DFT results

Formula	Symmetry	System	Functional	Result
CaAgO2	C2/m, No. 12	-	r2SCAN	volume per atom 13.4 A^3/atom
KZrBi	I4/mmm	-	r²SCAN+rVV10	net spin moment 0.00 Bohr magnetons per atom
Fe3Pt5	Ibam, No. 72	-	r2SCAN	volume per atom 14.4 A^3/atom
SrAg2SnSe4	I222, No. 23	-	r²SCAN+rVV10	stiffness coefficient c11 92.0 GPa; stiffness coefficient c12 38.7 GPa; stiffness coefficient c13 30.8 GPa; stiffness coefficient c22 46.0 GPa; stiffness coefficient c23 28.2 GPa; stiffness coefficient c33 48.9 GPa
LiWN2	P63/mmc	-	r²SCAN, from the optical spectrum	Drude plasma frequency 4.27 eV
Cd2HfO4	C2/m, No. 12	+1.5% biaxial strain in the (001) plane	r2SCAN	lowest ω_opt(Γ) (< 0 if imaginary) 55.20 cm^-1
Pb2NiTeO6	Fm-3m	-	HSE06	largest absolute integrated magnetization in any Ni atomic sphere 1.73 μ_B
Cs3Tl2NpBr9	P-3m1, No. 164	-	r²SCAN+rVV10	VB1–VB2 splitting in the spin channel of the VBM 0.28 eV